{"formula": "HgMg4S2Te3", "sg": "R3m", "xc": "HSE06 hybrid DFT", "theoretical smallest direct gap [eV]": 1.164}
{"formula": "CeAmSe3", "sg": "Cmcm", "xc": "r²SCAN+rVV10", "magnetisation [T]": 0.59, "spin polarisation at Fermi level [%]": 100}
{"formula": "AgSnBi", "sg": "I4mm", "xc": "rev-vdW-DF2", "remark": "doubtful", "mean Fermi velocity [10⁵ m/s]": 8.582}
{"formula": "Cu8ZnIn2", "sg": "Immm", "xc": "r2SCAN meta-GGA", "states at the Fermi level per eV per atom of its element (Cu 3d)": 0.092, "states at the Fermi level per eV per atom of its element (Zn 3d)": 0.007, "states at the Fermi level per eV per atom of its element (In 5s)": 0.090, "states at the Fermi level per eV per atom of its element (In 5p)": 0.40}